Simulation summary

triclinic TiCu2BaS3Se (P1) by r2SCAN+D3(BJ)-ATM => cell volume 184.5 Å³, number of formula units Z 1
orthorhombic Al3LuLa2O9 (Cmmm) by DFT-PBE => cell volume (30 atoms) 322.2 Å³
monoclinic SnAg2SrS3Se (P21) by SevenNet-0 (machine-learned potential) => cell volume (16 atoms) 407.8 Å³
orthorhombic Ga2MgTe4 (Ama2) by DFT-PBEsol => cell volume 883.7 Å³, number of formula units Z 4
diamond-cubic Ge (Fd-3m) by CHGNet 0.3.0 (machine-learned potential) => cell volume 190.9 Å³, number of atoms in the cell 8, volume per atom 23.87 Å³
monoclinic Zr4P2SeS3 (Pm) by DFT (LDA) => cell volume (10 atoms) 199.5 Å³
orthorhombic Ga2TlN3 (Cmc21) by DFT (r2SCAN) => cell volume (Z = 4) 314.4 Å³, volume per atom 13.10 Å³
rhombohedral PdCo (R-3m) by DFT-PBE => cell volume (hexagonal axes, 6 atoms) 80.25 Å³